## AgHfSiAs in P4/nmm
PBEsol results
conventional cell volume (8 atoms): 137.6 Å³

## LaB5O9 in P21/c
r2SCAN results
conventional cell volume: 597.0 Å³
number of atoms in the cell: 60